DFT results

tantalum tin boride (Ta5SnB2) [I4/mcm]; DFT-r2SCAN; electron occupation of the 2p subshell per boron atom: 2.6; mean energy of the filled boron 2p states measured from the Fermi level: -3.50 eV
Pd7Pt2Ga2 intermetallic [Imm2]; DFT-r2SCAN; electron occupation of the 4d subshell per palladium atom: 9.3; mean energy of the filled palladium 4d states measured from the Fermi level: -2.68 eV; electron occupation of the 5d subshell per platinum atom: 9.0; mean energy of the filled platinum 5d states measured from the Fermi level: -2.79 eV; electron occupation of the 4s subshell per gallium atom: 1.1; mean energy of the filled gallium 4s states measured from the Fermi level: -7.15 eV
PaPuO4 [R-3m]; r2SCAN+U; electron occupation of the 5f subshell per plutonium atom: 5.2; barycentre of the filled part of the Pu 5f band referenced to the valence band edge Ev: -0.75 eV; electron occupation of the 2p subshell per oxygen atom: 4.6; barycentre of the filled part of the O 2p band referenced to the valence band edge Ev: -4.47 eV
Zr3Rh2PdZn3 intermetallic [P-62m]; DFT-r2SCAN; electron occupation of the 3d subshell per zinc atom: 9.9; mean energy of the filled zinc 3d states measured from the Fermi level: -7.29 eV
thallium yttrium scandium sulfide (Tl2YScS4) [P2/m]; r2SCAN+rVV10; electron occupation of the 6s subshell per thallium atom: 1.9; barycentre of the filled part of the Tl 6s band referenced to the valence band edge Ev: -4.81 eV; electron occupation of the 6p subshell per thallium atom: 0.9; electron occupation of the 4d subshell per yttrium atom: 1.8; electron occupation of the 3d subshell per scandium atom: 1.6; electron occupation of the 3p subshell per sulfur atom: 4.7
Ca2PdCu3Ga4 [P-4m2]; DFT-r2SCAN; electron occupation of the 4p subshell per gallium atom: 2.6; mean energy of the filled gallium 4p states measured from the Fermi level: -2.69 eV
calcium zirconium molybdenum oxide (Ca2ZrMoO6) [P-1]; r2SCAN+U; electron occupation of the 4d subshell per zirconium atom: 1.9; barycentre of the filled part of the Zr 4d band referenced to the valence band edge Ev: -4.51 eV; electron occupation of the 4d subshell per molybdenum atom: 3.7; barycentre of the filled part of the Mo 4d band referenced to the valence band edge Ev: -3.86 eV; electron occupation of the 2p subshell per oxygen atom: 5.1; barycentre of the filled part of the O 2p band referenced to the valence band edge Ev: -3.54 eV
PdPtCuAu [P4mm]; DFT-r2SCAN; electron occupation of the 4d subshell per palladium atom: 9.3; mean energy of the filled palladium 4d states measured from the Fermi level: -2.37 eV; electron occupation of the 5d subshell per platinum atom: 9.1; mean energy of the filled platinum 5d states measured from the Fermi level: -2.90 eV; electron occupation of the 3d subshell per copper atom: 9.8; mean energy of the filled copper 3d states measured from the Fermi level: -2.31 eV
silver copper sulfide (AgCuS) [Fddd]; DFT-r2SCAN; electron occupation of the 4d subshell per silver atom: 9.9; barycentre of the filled part of the Ag 4d band referenced to the valence band edge Ev: -3.89 eV; electron occupation of the 3d subshell per copper atom: 9.7; barycentre of the filled part of the Cu 3d band referenced to the valence band edge Ev: -2.28 eV; electron occupation of the 3p subshell per sulfur atom: 5.0; barycentre of the filled part of the S 3p band referenced to the valence band edge Ev: -3.98 eV
Na3Ag(NO3)4 [R32]; DFT-r2SCAN; electron occupation of the 4d subshell per silver atom: 9.9; barycentre of the filled part of the Ag 4d band referenced to the valence band edge Ev: -1.05 eV; electron occupation of the 2p subshell per nitrogen atom: 1.8; barycentre of the filled part of the N 2p band referenced to the valence band edge Ev: -8.31 eV; electron occupation of the 2p subshell per oxygen atom: 4.5; barycentre of the filled part of the O 2p band referenced to the valence band edge Ev: -3.69 eV
AgTeO4 [P21/c]; DFT-r2SCAN; electron occupation of the 2p subshell per oxygen atom: 5.0; barycentre of the filled part of the O 2p band referenced to the valence band edge Ev: -3.57 eV
La2Au4Ga3Bi intermetallic [P-4m2]; DFT-r2SCAN; electron occupation of the 5d subshell per lanthanum atom: 2.0; mean energy of the filled lanthanum 5d states measured from the Fermi level: -2.46 eV; electron occupation of the 4f subshell per lanthanum atom: 0.2; mean energy of the filled lanthanum 4f states measured from the Fermi level: -1.88 eV; electron occupation of the 5d subshell per gold atom: 9.5; mean energy of the filled gold 5d states measured from the Fermi level: -5.04 eV
Ni5SbAs [P4/mmm]; DFT-r2SCAN; electron occupation of the 4s subshell per arsenic atom: 1.6; mean energy of the filled arsenic 4s states measured from the Fermi level: -13.02 eV; electron occupation of the 4p subshell per arsenic atom: 3.9; mean energy of the filled arsenic 4p states measured from the Fermi level: -5.43 eV
Cu2V3(P5TeO20)(PO4) [P1]; r2SCAN+U; electron occupation of the 3d subshell per copper atom: 9.3; barycentre of the filled part of the Cu 3d band referenced to the valence band edge Ev: -2.43 eV; electron occupation of the 3d subshell per vanadium atom: 3.0; barycentre of the filled part of the V 3d band referenced to the valence band edge Ev: -3.18 eV; electron occupation of the 3p subshell per phosphorus atom: 1.0; barycentre of the filled part of the P 3p band referenced to the valence band edge Ev: -6.73 eV
Pr(NO3)(OH)2 [P21]; r2SCAN+rVV10; electron occupation of the 2p subshell per oxygen atom: 4.6; barycentre of the filled part of the O 2p band referenced to the valence band edge Ev: -2.43 eV
Zr4Pd2In5 [P2/m]; DFT-r2SCAN; electron occupation of the 5p subshell per indium atom: 2.2; mean energy of the filled indium 5p states measured from the Fermi level: -2.84 eV
KGaP2S7 [C2]; DFT-r2SCAN; electron occupation of the 3p subshell per sulfur atom: 4.5; barycentre of the filled part of the S 3p band referenced to the valence band edge Ev: -2.29 eV
La2Pd4CuAl3 intermetallic [P-4m2]; DFT-r2SCAN; electron occupation of the 3d subshell per copper atom: 9.7; mean energy of the filled copper 3d states measured from the Fermi level: -2.64 eV; electron occupation of the 3p subshell per aluminum atom: 2.1; mean energy of the filled aluminum 3p states measured from the Fermi level: -2.66 eV
cesium silver scandium fluoride (Cs2AgScF6) [Fm-3m]; DFT-r2SCAN; electron occupation of the 2p subshell per fluorine atom: 5.7; barycentre of the filled part of the F 2p band referenced to the valence band edge Ev: -3.27 eV
C7H7N5 [P21/c]; r2SCAN+rVV10; electron occupation of the 2p subshell per carbon atom: 2.5; barycentre of the filled part of the C 2p band referenced to the valence band edge Ev: -5.43 eV; electron occupation of the 1s subshell per hydrogen atom: 0.6; barycentre of the filled part of the H 1s band referenced to the valence band edge Ev: -6.93 eV; electron occupation of the 2p subshell per nitrogen atom: 3.7; barycentre of the filled part of the N 2p band referenced to the valence band edge Ev: -4.75 eV
hematite (Fe2O3); r2SCAN+U; electron occupation of the 3d subshell per iron atom: 5.7; barycentre of the filled part of the Fe 3d band referenced to the valence band edge Ev: -5.55 eV; electron occupation of the 2p subshell per oxygen atom: 5.2; barycentre of the filled part of the O 2p band referenced to the valence band edge Ev: -2.96 eV
V3O2F5 [Immm]; r2SCAN+U; electron occupation of the 3d subshell per vanadium atom: 3.0; barycentre of the filled part of the V 3d band referenced to the valence band edge Ev: -2.37 eV; electron occupation of the 2p subshell per oxygen atom: 5.0; barycentre of the filled part of the O 2p band referenced to the valence band edge Ev: -3.82 eV; electron occupation of the 2p subshell per fluorine atom: 5.6; barycentre of the filled part of the F 2p band referenced to the valence band edge Ev: -5.50 eV
Gd2O2Te [I4/mmm]; DFT-r2SCAN; electron occupation of the 5d subshell per gadolinium atom: 1.4; barycentre of the filled part of the Gd 5d band referenced to the valence band edge Ev: -3.90 eV; electron occupation of the 4f subshell per gadolinium atom: 7.1; barycentre of the filled part of the Gd 4f band referenced to the valence band edge Ev: -4.50 eV; electron occupation of the 2p subshell per oxygen atom: 4.8; barycentre of the filled part of the O 2p band referenced to the valence band edge Ev: -3.93 eV
AlSBr [C2/m]; r2SCAN+rVV10; electron occupation of the 3p subshell per aluminum atom: 1.6; electron occupation of the 3p subshell per sulfur atom: 4.7; barycentre of the filled part of the S 3p band referenced to the valence band edge Ev: -2.43 eV; electron occupation of the 4p subshell per bromine atom: 5.4; barycentre of the filled part of the Br 4p band referenced to the valence band edge Ev: -1.57 eV